DFT results

* Ca₃Ga₂O₆ (I4/mmm): MACE-MPA-0 (machine-learned potential) volume 12.8 Å³/atom
* SrCaMg (P4/nmm): r2SCAN+rVV10 volume 38.9 Å³/atom